Computed values

* half-Heusler ZrRuTe: r2SCAN elastic constant C$_{11}$ 247 GPa, elastic constant C$_{12}$ 103 GPa, elastic constant C$_{44}$ 63.5 GPa
* CH3Cl (Cmc21): r2SCAN+rVV10 elastic constant C$_{11}$ 19.0 GPa, elastic constant C$_{12}$ 2.5 GPa, elastic constant C$_{13}$ 7.5 GPa, elastic constant C$_{22}$ 20.9 GPa, elastic constant C$_{23}$ 8.5 GPa, elastic constant C$_{33}$ 15.7 GPa
* tetragonal sodium thioantimonate: r2SCAN elastic constant C$_{11}$ 46.7 GPa, elastic constant C$_{12}$ 8.1 GPa, elastic constant C$_{13}$ 16.6 GPa, elastic constant C$_{33}$ 33.4 GPa, elastic constant C$_{44}$ 4.7 GPa, elastic constant C$_{66}$ 11.7 GPa
* LaTa$_2$N$_4$ (Cmcm, #63): r2SCAN elastic constant C$_{44}$ 157 GPa, elastic constant C$_{55}$ 144 GPa, elastic constant C$_{66}$ 164 GPa
* C$_8$H$_{40}$N$_4$O$_{16}$P$_4$ (P2$_1$/c, #14): r2SCAN+rVV10 elastic constant C$_{11}$ 44.5 GPa, elastic constant C$_{12}$ 12.5 GPa, elastic constant C$_{13}$ 14.6 GPa, elastic constant C$_{22}$ 36.6 GPa, elastic constant C$_{23}$ 9.1 GPa, elastic constant C$_{33}$ 48.7 GPa
* Nb$_3$Mo(PO$_4$)$_6$ (R3, #146): r2SCAN+U elastic constant C$_{11}$ 130 GPa, elastic constant C$_{12}$ 29.6 GPa, elastic constant C$_{13}$ 46.5 GPa, elastic constant C$_{33}$ 68.8 GPa, elastic constant C$_{44}$ 52.4 GPa, elastic constant C$_{14}$ -12.6 GPa
* Ba$_2$Mn(HPO$_4$)$_2$(H$_2$PO$_4$)$_2$ (P2$_1$/c, #14): r2SCAN+U elastic constant C$_{11}$ 108 GPa, elastic constant C$_{12}$ 41.6 GPa, elastic constant C$_{13}$ 54.0 GPa, elastic constant C$_{22}$ 67.3 GPa, elastic constant C$_{23}$ 48.3 GPa, elastic constant C$_{33}$ 112 GPa
* C$_7$H$_{10}$N$_2$O$_2$ (P$\bar{1}$, #2): r2SCAN+rVV10 elastic constant C$_{45}$ 3.5 GPa, elastic constant C$_{46}$ 2.6 GPa, elastic constant C$_{56}$ 1.9 GPa
* La$_3$NiAl$_2$O$_9$ (P321, #150): r2SCAN+U elastic constant C$_{11}$ 317 GPa, elastic constant C$_{13}$ 113 GPa, elastic constant C$_{33}$ 361 GPa, elastic constant C$_{44}$ 111 GPa
* Bi$_6$ZnO$_8$(SO$_4$)$_2$ (C2, #5): r2SCAN elastic constant C$_{11}$ 75.5 GPa, elastic constant C$_{12}$ 25.3 GPa, elastic constant C$_{13}$ 44.6 GPa, elastic constant C$_{22}$ 96.5 GPa, elastic constant C$_{23}$ 28.1 GPa, elastic constant C$_{33}$ 117 GPa
* Ag$_3$NbTe$_2$S$_2$ (Cmm2, #35): r2SCAN+rVV10 and r2SCAN elastic constant C$_{11}$ 52.4 GPa, elastic constant C$_{12}$ 22.0 GPa, elastic constant C$_{13}$ 12.6 GPa, elastic constant C$_{22}$ 44.7 GPa, elastic constant C$_{23}$ 11.7 GPa, elastic constant C$_{33}$ 51.1 GPa
* Sr$_3$Pd$_2$Sb$_3$ (Cmcm, #63): r2SCAN+rVV10 elastic constant C$_{44}$ 33.6 GPa, elastic constant C$_{55}$ 36.9 GPa, elastic constant C$_{66}$ 35.7 GPa
* Li$_6$Zn$_3$(BO$_3$)$_4$ (P$\bar{1}$, #2): r2SCAN elastic constant C$_{24}$ -24.3 GPa, elastic constant C$_{25}$ -1.8 GPa, elastic constant C$_{26}$ 2.0 GPa, elastic constant C$_{34}$ -38.7 GPa, elastic constant C$_{35}$ 2.0 GPa, elastic constant C$_{36}$ 0.2 GPa
* NbSiO$_4$ (I4$_1$/amd, #141): r2SCAN elastic constant C$_{11}$ 400 GPa, elastic constant C$_{12}$ 46.9 GPa, elastic constant C$_{13}$ 141 GPa, elastic constant C$_{33}$ 571 GPa, elastic constant C$_{44}$ 117 GPa, elastic constant C$_{66}$ 15.7 GPa
* YRuIn (P-62m): r2SCAN elastic constant C$_{11}$ 138 GPa, elastic constant C$_{12}$ 92.8 GPa, elastic constant C$_{13}$ 101 GPa, elastic constant C$_{33}$ 111 GPa, elastic constant C$_{44}$ 50.6 GPa
* CuCdCl$_4$·4H$_2$O (P$\bar{1}$, #2): r2SCAN+rVV10 elastic constant C$_{44}$ 13.4 GPa, elastic constant C$_{55}$ 14.0 GPa, elastic constant C$_{66}$ 12.4 GPa, elastic constant C$_{14}$ 3.4 GPa, elastic constant C$_{15}$ -3.2 GPa, elastic constant C$_{16}$ -0.2 GPa
* Ca2LaAg6 (P6/mmm): r2SCAN elastic constant C$_{11}$ 97.3 GPa, elastic constant C$_{12}$ 67.9 GPa, elastic constant C$_{13}$ 37.1 GPa, elastic constant C$_{33}$ 41.9 GPa, elastic constant C$_{44}$ 18.1 GPa
* Zr$_{12}$AgAl$_3$ (P4/mmm, #123): r2SCAN elastic constant C$_{11}$ 149 GPa, elastic constant C$_{12}$ 77.5 GPa, elastic constant C$_{13}$ 78.7 GPa, elastic constant C$_{33}$ 147 GPa, elastic constant C$_{44}$ 60.0 GPa, elastic constant C$_{66}$ 61.9 GPa
* YIrAl$_4$Ge$_2$ (R$\bar{3}$m, #166): r2SCAN elastic constant C$_{11}$ 175 GPa, elastic constant C$_{12}$ 75.2 GPa, elastic constant C$_{13}$ 54.6 GPa, elastic constant C$_{33}$ 177 GPa, elastic constant C$_{44}$ 59.7 GPa, elastic constant C$_{14}$ 11.9 GPa
* Y$_6$Ni$_2$Al (Immm, #71): r2SCAN elastic constant C$_{11}$ 89.4 GPa, elastic constant C$_{12}$ 40.3 GPa, elastic constant C$_{13}$ 51.4 GPa, elastic constant C$_{22}$ 98.0 GPa, elastic constant C$_{23}$ 35.0 GPa, elastic constant C$_{33}$ 98.7 GPa
* CuUO4 (P21/c): r2SCAN elastic constant C$_{46}$ -28.0 GPa
* C$_{24}$H$_{23}$BrO$_3$ (P1, #1): r2SCAN+rVV10 elastic constant C$_{24}$ 2.5 GPa, elastic constant C$_{25}$ -1.4 GPa, elastic constant C$_{26}$ -3.7 GPa, elastic constant C$_{34}$ 0.6 GPa, elastic constant C$_{35}$ 1.7 GPa, elastic constant C$_{36}$ 1.1 GPa
* Np(P$_2$S$_6$)$_2$ (I4$_1$/a, #88): r2SCAN elastic constant C$_{16}$ -1.5 GPa
* Mg$_2$IrP (Amm2, #38): r2SCAN elastic constant C$_{11}$ 100 GPa, elastic constant C$_{12}$ 67.5 GPa, elastic constant C$_{13}$ 93.1 GPa, elastic constant C$_{22}$ 128 GPa, elastic constant C$_{23}$ 55.8 GPa, elastic constant C$_{33}$ 167 GPa
* Ti3VN4 (Cmmm): r2SCAN elastic constant C$_{11}$ 539 GPa, elastic constant C$_{12}$ 123 GPa, elastic constant C$_{13}$ 179 GPa, elastic constant C$_{22}$ 605 GPa, elastic constant C$_{23}$ 127 GPa, elastic constant C$_{33}$ 544 GPa
* Sr$_6$Ta$_2$O$_{11}$ (P1, #1): r2SCAN elastic constant C$_{24}$ 5.1 GPa, elastic constant C$_{25}$ 1.9 GPa, elastic constant C$_{26}$ 7.0 GPa, elastic constant C$_{34}$ -3.7 GPa, elastic constant C$_{35}$ -4.0 GPa, elastic constant C$_{36}$ 1.1 GPa
* SrIr$_4$In$_2$Ge$_4$ (I$\bar{4}$2m, #121): r2SCAN elastic constant C$_{11}$ 261 GPa, elastic constant C$_{12}$ 59.5 GPa, elastic constant C$_{13}$ 107 GPa, elastic constant C$_{33}$ 243 GPa, elastic constant C$_{44}$ 99.9 GPa, elastic constant C$_{66}$ 67.8 GPa
* Sc$_3$In$_3$TiS$_8$ (R$\bar{3}$m, #166): r2SCAN elastic constant C$_{11}$ 103 GPa, elastic constant C$_{12}$ 24.7 GPa, elastic constant C$_{13}$ 18.6 GPa, elastic constant C$_{33}$ 72.0 GPa, elastic constant C$_{44}$ 22.2 GPa, elastic constant C$_{14}$ -7.0 GPa
* α-potassium lutetium tungstate: r2SCAN elastic constant C$_{46}$ -20.0 GPa
* triclinic TiCrF6 (P-1): r2SCAN+U elastic constant C$_{11}$ 65.8 GPa, elastic constant C$_{12}$ -14.4 GPa, elastic constant C$_{13}$ 28.2 GPa, elastic constant C$_{22}$ 68.2 GPa, elastic constant C$_{23}$ 33.8 GPa, elastic constant C$_{33}$ 111 GPa
* TiGeSe$_3$ (P$\bar{1}$, #2): r2SCAN+rVV10 elastic constant C$_{44}$ 11.3 GPa, elastic constant C$_{55}$ 10.3 GPa, elastic constant C$_{66}$ 39.8 GPa, elastic constant C$_{14}$ -0.1 GPa, elastic constant C$_{15}$ 4.3 GPa, elastic constant C$_{16}$ 1.4 GPa
* ScZr$_2$Cu$_2$ (P4/mbm, #127): r2SCAN elastic constant C$_{11}$ 160 GPa, elastic constant C$_{12}$ 90.8 GPa, elastic constant C$_{13}$ 85.8 GPa, elastic constant C$_{33}$ 140 GPa, elastic constant C$_{44}$ 22.3 GPa, elastic constant C$_{66}$ 58.5 GPa